DFT results

Within PBEsol, from the optical spectrum, RePt<sub>6</sub>Cu<sub>2</sub> in P-3m1 (wavelength: 633, thickness: 10) is found to have an intraband plasma energy ħω_p of 6.43 eV.
Within PBEsol, from the optical spectrum, Y<sub>2</sub>Pd<sub>6</sub>B in Fm-3m (wavelength: 633, thickness: 10) is found to have an intraband plasma energy ħω_p of 1.97 eV.
BaHg<sub>2</sub>CdZn in P4/nmm was studied in r2SCAN, from the optical spectrum, where its intraband plasma energy ħω_p equals 4.85 eV.
Lu<sub>2</sub>C<sub>2</sub>Te in C2/m was studied in r2SCAN+rVV10, from the optical spectrum, where its intraband plasma energy ħω_p equals 3.88 eV.
Within r2SCAN+rVV10, from the optical spectrum, K<sub>2</sub>Ba<sub>2</sub>Pt in R3m is found to have an intraband plasma energy ħω_p of 2.74 eV.
Within r2SCAN, from the optical spectrum, NaHfS<sub>2</sub> in R-3m is found to have an intraband plasma energy ħω_p of 4.21 eV.
Within r2SCAN, from the optical spectrum, Mg<sub>6</sub>SbP<sub>2</sub> in Immm is found to have an intraband plasma energy ħω_p of 4.52 eV.
Li2RaBi2 in P4/nmm was studied in r2SCAN+rVV10, from the optical spectrum, where its intraband plasma energy ħω_p equals 4.24 eV.
Within r2SCAN, from the optical spectrum, Ruddlesden-Popper Sr<sub>2</sub>MoO<sub>4</sub> is found to have an intraband plasma energy ħω_p of 2.40 eV.
Within r2SCAN, from the optical spectrum, PbSbTe<sub>2</sub> in R-3m is found to have an intraband plasma energy ħω_p of 6.72 eV.
LiSrPo3 in P4/nmm was studied in r2SCAN+rVV10, from the optical spectrum, where its intraband plasma energy ħω_p equals 5.85 eV.
Within r2SCAN, from the optical spectrum, LuCuAl in P-62m is found to have an intraband plasma energy ħω_p of 4.40 eV.
Within PBEsol, from the optical spectrum, LiMgGa in Pnma (wavelength: 350, thickness: 10) is found to have an intraband plasma energy ħω_p of 4.69 eV.
LiRhAl<sub>2</sub> in Fm-3m (wavelength: 633, thickness: 10) was studied in PBEsol, from the optical spectrum, where its intraband plasma energy ħω_p equals 7.18 eV.
Within PBEsol, from the optical spectrum, ZnHf2N3 in R3m (wavelength: 633, thickness: 10) is found to have an intraband plasma energy ħω_p of 4.18 eV.
Zr<sub>2</sub>NiP<sub>2</sub> in P6<sub>3</sub>/mmc was studied in r2SCAN, from the optical spectrum, where its intraband plasma energy ħω_p equals 2.43 eV.
Within r2SCAN, from the optical spectrum, NaW<sub>2</sub>O<sub>6</sub> in P4/m is found to have an intraband plasma energy ħω_p of 3.70 eV.
Li<sub>2</sub>SnBi in P4/mmm (wavelength: 633, thickness: 10) was studied in PBEsol, from the optical spectrum, where its intraband plasma energy ħω_p equals 7.46 eV.
LiRaPo3 in Cmcm was studied in r2SCAN+rVV10, from the optical spectrum, where its intraband plasma energy ħω_p equals 5.57 eV.
Ca<sub>4</sub>PdCd<sub>3</sub> in Im-3m (wavelength: 532, thickness: 10) was studied in PBEsol, from the optical spectrum, where its intraband plasma energy ħω_p equals 5.62 eV.
CaRu2P2 in I4/mmm (wavelength: 633, thickness: 10) was studied in r2SCAN, from the optical spectrum, where its intraband plasma energy ħω_p equals 4.20 eV.
Within r2SCAN, from the optical spectrum, AuSb<sub>6</sub> in R-3 is found to have an intraband plasma energy ħω_p of 8.52 eV.
Within r2SCAN, from the optical spectrum, NaLi<sub>5</sub>Sn<sub>2</sub> in I-42d is found to have an intraband plasma energy ħω_p of 3.85 eV.
Within r2SCAN, from the optical spectrum, BaMgNi4P4 in P4/mmm is found to have an intraband plasma energy ħω_p of 4.07 eV.
alpha-Pt<sub>2</sub>Si was studied in r2SCAN, from the optical spectrum, where its intraband plasma energy ħω_p equals 7.42 eV.
kuramite Cu<sub>3</sub>SnS<sub>4</sub> was studied in r2SCAN, from the optical spectrum, where its intraband plasma energy ħω_p equals 2.92 eV.
Within r2SCAN, from the optical spectrum, K<sub>5</sub>As<sub>4</sub> in C2/m is found to have an intraband plasma energy ħω_p of 1.23 eV.
Pd4ZnAl3 in R-3m was studied in r2SCAN, from the optical spectrum, where its intraband plasma energy ħω_p equals 7.80 eV.
Within PBEsol, from the optical spectrum, SrPd<sub>2</sub>Ga<sub>2</sub> in I4/mmm (wavelength: 633, thickness: 10) is found to have an intraband plasma energy ħω_p of 5.53 eV.
Within r2SCAN+rVV10, from the optical spectrum, AcBiBr in Cmcm is found to have an intraband plasma energy ħω_p of 3.37 eV.
Within r2SCAN, from the optical spectrum, Li<sub>7</sub>Zn<sub>5</sub>Ge<sub>3</sub> in Fmm2 is found to have an intraband plasma energy ħω_p of 4.53 eV.